Simulation summary

formula & symmetry & system & theory & remark & result \\
\hline
AgP15 & P-1 & C on P's site, site 2i at 0.12 0.65 0.64, in the growth that favours it most & r2SCAN+rVV10 with HSE06 band edges & - & formation energy with the Fermi level at midgap 2.03 eV \\
Y5In4 & P6_3/mcm & - & r²SCAN & - & mean atomic volume 28 Å3/atom \\
Zn2V2O7 & P-1 & - & r²SCAN & - & elastic constant C24 3.3 GPa; elastic constant C25 -15.4 GPa; elastic constant C26 7.3 GPa; elastic constant C34 -1.0 GPa; elastic constant C35 -21.3 GPa; elastic constant C36 7.6 GPa \\
Er3GaS6 & Cmc21 & - & r²SCAN & signs depend on the cell's orientation & electronic EO coefficient r33^el 1.07 pm/V; electronic EO coefficient r23^el -0.86 pm/V; electronic EO coefficient r42^el -0.82 pm/V; electronic EO coefficient r13^el -0.64 pm/V; electronic EO coefficient r51^el -0.63 pm/V \\
Ti2GaN & R-3m & at p = 10 GPa & GGA-PBEsol & - & calculated bandgap energy 0.0 eV \\
Ga7P6Sb & R3m & neutral Ga vacancy (site 4 of 7), 42-atom cell & GGA-PBEsol & doubtful & total magnetic moment per cell 0.251 μB; largest local spin magnetic moment μ_spin 0.049 μB \\
LaAg10Al2 & Fmmm & - & r²SCAN & - & product of resistivity and electron mean free path along the least favourable axis 20.7 ×10⁻¹⁶ Ω m² \\
C6H2F4O2 & P2_1/c & at p = 2 GPa & SCAN+rVV10 & - & calculated bandgap energy 3.3 eV \\
SrNiPdSb2 & P4/nmm & - & r²SCAN & - & product of resistivity and electron mean free path along the least favourable axis 52.9 ×10⁻¹⁶ Ω m² \\
LaZn2Ga5 & Immm & - & r²SCAN & - & width of the photon-energy range with hyperbolic dispersion 0.00 eV; ⟨ε_2^inter⟩ (800–2500 nm) 69 \\
SrNiAg & P2_1/m & - & r²SCAN & - & ρ 5.85 g cm⁻³; E_hull (compound itself excluded from the hull) 91 meV/atom; E_coh 3.21 eV per atom; electronic DOS g(E_F) 0.73 per eV per atom \\
α-GeS & - & - & r2SCAN+SOC & - & undoped Seebeck coefficient at 900 K in the density-of-states scattering model -369 μV/K \\
Sc2NiSi & P2_1/m & - & r²SCAN & - & electric field gradient V_zz at Ni 7.25 ×10²¹ V/m²; electric field gradient asymmetry η at the nickel nucleus 0.39; modulus of the nickel nuclear quadrupole coupling e²Qq/h 28.4 MHz; highest pure quadrupole resonance frequency of nickel 14.6 MHz; electric field gradient V_zz at Si 2.29 ×10²¹ V/m²; electric field gradient asymmetry η at the silicon nucleus 0.26 \\
La3InTe6 & P-1 & - & r²SCAN & - & clamped-ion permittivity ε_∞ computed with the r2SCAN functional 10.66 \\
Zn2CrTa2O8 & P-1 & - & r2SCAN+U & - & calculated bandgap energy 1.4 eV \\
La4Au5Ge2 & P2/m & - & r²SCAN & - & number of 4s electrons per germanium atom in filled states 1.4; E_F-referenced center of mass of the occupied Ge 4s partial DOS -8.53 eV; number of 4p electrons per germanium atom in filled states 2.9; E_F-referenced center of mass of the occupied Ge 4p partial DOS -2.65 eV \\
TlNbB2O6 & Pna2_1 & - & r²SCAN & - & ρ 5.03 g cm⁻³; E_hull (compound itself excluded from the hull) -4 meV/atom; E_coh 6.27 eV per atom \\
In5Al2As7 & R3m & - & HSE06 & - & electron effective mass m* 0.05 m0 \\
K4CuAgAs2 & C2/m & - & r2SCAN+rVV10 & - & formation energy relative to the convex hull 1 meV/atom; E_coh 2.60 eV per atom; ρ 3.54 g cm⁻³ \\
LiZnCl3 & Cmc2_1 & - & the RPA on parting layers (on PBEsol's orbitals, with r2SCAN+rVV10's spacing and relaxation) & - & exfoliation energy in the random phase approximation 9.2 meV Å⁻² \\
modified-fluorite RuO2 & - & bismuth at the ruthenium position (BiRu), dopant: Bi, 12.5% & WC & - & DOS near E_F (about ±0.4 eV) 0.589 states/eV per atom \\
CaAu4P2 & Cmmm & - & LDA & - & calculated bandgap energy 0.0 eV \\
Nb2MoMn & Pmma & - & r²SCAN & - & mean atomic volume 16 Å3/atom \\
Ga2AlCrS6 & C2/c & - & r²SCAN & - & nearest-neighbour Ga–S distance 2.25 Å; nearest-neighbour Al–S distance 2.38 Å; nearest-neighbour Cr–S distance 2.39 Å \\
CsYCdTe3 & Cmcm & - & r2SCAN+rVV10 & - & E(VB) − E(VB−1) 0.05 eV \\
Tb3Al2 & P4_2/mnm & (101) surface plane, Tb-terminated, with Al beneath & r²SCAN & - & azimuthally averaged tensile surface stress 1.0 N/m \\
InGaAl2O6 & C2/c & - & r²SCAN & - & mean Bader atomic volume of indium 12.5 Å3; mean Bader atomic volume of gallium 9.3 Å3; mean Bader atomic volume of aluminum 3.3 Å3; mean Bader atomic volume of oxygen 14.6 Å3 \\
Rb2LiInBi2 & Ibam & - & r2SCAN+rVV10 & - & nearest-neighbour In–Bi distance 2.99 Å; nearest-neighbour Li–Bi distance 3.04 Å; nearest-neighbour Rb–Bi distance 3.72 Å \\
Cu2HfTe3 & C2/m & - & r²SCAN & - & rms vibrational amplitude of Te in the a direction at 298 K 0.096 Å; rms vibrational amplitude of Te in the b direction at 298 K 0.095 Å; u_rms of Te along c at 298 K 0.093 Å \\
Ti2InN & R3m & fixed Hf2InN cell & r²SCAN & - & DOS near E_F (about ±0.2 eV) 0.595 states/eV per atom; mean carrier speed at the Fermi energy 2.841 10⁵ m/s \\
ScSbSe2 & R-3m & - & r2SCAN+rVV10 & - & magnetic moment 0.0 μ_B/atom \\
Ag2CuSnS4 & I-4 & aluminum at the tin position (AlSn), 1 of 4 replaced & r²SCAN & - & substitution energy -1.3 eV \\